Simulation summary

Compound; Symmetry; Functional; Result
BaLi4Y4; I4/mmm; PBEsol; "cell volume 524.8 Å³; number of atoms in the cell 18; volume per atom 29.15 Å³"
ordered Al₀.₂₅In₀.₇₅Te; Pm3̄m; PET-OMAD-S (machine-learned potential); "cell volume 223.7 Å³; number of atoms in the cell 8"
AlZnNi₄Zr₂; P3̄m1; r²SCAN; "cell volume (Z = 1) 115.0 Å³; volume per atom 14.37 Å³"
In₄N₃P; I4̄2m; PBEsol; "cell volume 282.0 Å³; number of atoms in the cell 16"